| Formula | Symmetry | System | Functional | Result |
|---|---|---|---|---|
| Zn7P10 | Fdd2, #43 | at 300 kelvin | r2SCAN | κ_ph 0.95 W/mK; monoisotopic lattice thermal conductivity 0.95 W/mK; phonon thermal conductivity for a grain size of 100 nm 0.71 W/mK; phononic thermal diffusivity 0.47 mm²/s; C_V/V 2.03 MJ/(m³ K); heat-capacity-weighted mean anharmonic linewidth relative to frequency (%) 3.8 |
| SrCaGaSn | Amm2 | - | r2SCAN | G 28.5 GPa; elastic modulus 68.4 GPa; lateral contraction ratio ν 0.20; D_calc 4.27 g cm⁻³; bulk modulus B 37.9 GPa; elastic anisotropy (universal index) 0.17 |